DFT results

We ran r2SCAN meta-GGA on TaGe2 [Fddd] and found that its unit-cell volume is 867.7 Å³, its number of atoms in the cell is 48 and its volume per atom is 18.08 Å³.

We ran vdW-DF2 on trigonal Ti₄S₃SeTe₄ [P3m1] and found that its unit-cell volume is 319.2 Å³ and its number of formula units Z is 1.

We ran PET-MAD-S 1.6 (machine-learned potential) on HgZn6Te7 [R3m] and found that its unit-cell volume (hexagonal axes) is 1237 Å³, its number of formula units Z is 3 and its volume per atom is 29.45 Å³.

We ran GGA-PBE on monoclinic Pt₄GeSi₃ [Pm] and found that its unit-cell volume is 126.0 Å³ and its number of atoms in the cell is 8.

When olivine-type LiFeAsO₄ is calculated with DFT-LDA, the unit-cell volume is 294.7 Å³ and the number of atoms in the cell is 28.

When monoclinic CdBe₂Te₃ [Cc] is calculated with r2SCAN+rVV10, the unit-cell volume is 621.8 Å³ and the number of formula units Z is 4.

We ran PET-OMat-S (machine-learned potential) on tetragonal In₄AlAsSb₄ [I4̄m2] and found that its unit-cell volume (20 atoms) is 675.3 Å³.

When W3SiGe5 [Fmm2] is calculated with GGA-PBE, the unit-cell volume is 544.0 Å³, the number of formula units Z is 4 and the volume per atom is 15.11 Å³.

When rhombohedral MnAl₂TiO₆ [R3] is calculated with r2SCAN+rVV10 (remark: not the ground state), the unit-cell volume (hexagonal axes) is 282.8 Å³ and the number of atoms in the cell is 30.

When KMgSb [P4/nmm] is calculated with HSEsol, the unit-cell volume is 186.8 Å³ and the number of formula units Z is 2.

When tetragonal KBeAs [P4/nmm] is calculated with HSE06+D3, the unit-cell volume is 116.6 Å³ and the number of formula units Z is 2.

When cubic V₆Co₇Ge₁₆ [Fm3̄m] is calculated with GGA-PBE, the unit-cell volume (116 atoms) is 1660 Å³.